According to HSE06 with spin-orbit coupling, Cl4ReTe2 [I-4, No. 82] has an E_g,dir − E_g (HSE06+SOC) of 0.00 eV and a HSE06 band gap reduction due to spin-orbit coupling of 0.36 eV. At the HSE06 with spin-orbit coupling level, GeSe2S [P21/c] shows an E_g,dir − E_g (HSE06+SOC) of 0.16 eV and a HSE06 band gap reduction due to spin-orbit coupling of 0.00 eV.